Calculations on ScIr3B (No. 221) with r2SCAN, for the best-conducting or the mean polarisation (remark: above a zero of ε1 at 0.79 eV that is too damped to count) yield a lowest plasmon excitation energy (polarization-averaged or polarized along the best-conducting direction) of 14.37 eV. Calculations on B2 ScCu (No. 221) with r2SCAN+rVV10, for the best-conducting or the mean polarisation (remark: above a zero of ε1 at 2.38 eV that is too damped to count) yield a lowest plasmon excitation energy (polarization-averaged or polarized along the best-conducting direction) of 13.12 eV. With r2SCAN, for the best-conducting or the mean polarisation, we obtain for TmMn2O6 (No. 162) a lowest plasmon excitation energy (polarization-averaged or polarized along the best-conducting direction) of 0.87 eV. With r2SCAN, for the best-conducting or the mean polarisation, we obtain for Ca2NiSi (No. 160) (remark: above a zero of ε1 at 3.82 eV that is too damped to count) a lowest plasmon excitation energy (polarization-averaged or polarized along the best-conducting direction) of 11.70 eV. Calculations on Li6Sr5 (Cmmm) (wavelength: 555, thickness: 10) with PBEsol, for the best-conducting or the mean polarisation yield a lowest plasmon excitation energy (polarization-averaged or polarized along the best-conducting direction) of 5.85 eV. Calculations on Hf4ZrC4 (P-1) with r2SCAN, for the best-conducting or the mean polarisation (remark: above a zero of ε1 at 0.82 eV that is too damped to count) yield a lowest plasmon excitation energy (polarization-averaged or polarized along the best-conducting direction) of 20.03 eV. Calculations on Sr2InGe (No. 11) with r2SCAN, for the best-conducting or the mean polarisation (remark: above a zero of ε1 at 0.81 eV that is too damped to count) yield a lowest plasmon excitation energy (polarization-averaged or polarized along the best-conducting direction) of 11.46 eV. With r2SCAN+rVV10, for the best-conducting or the mean polarisation, we obtain for Pr2Tb3Ga4 (No. 62) (wavelength: 633, thickness: 10) (remark: above a zero of ε1 at 0.29 eV that is too damped to count) a lowest plasmon excitation energy (polarization-averaged or polarized along the best-conducting direction) of 13.20 eV.